Computed values

Q: What does HSE06 hybrid DFT give for the F-Ca pair (F_O–Ca_Zr) in monoclinic zirconium dioxide (remark: the host may rearrange around Ca_Zr–F_O(+1))?
A: The net spin moment (charge +1) is 0 μB.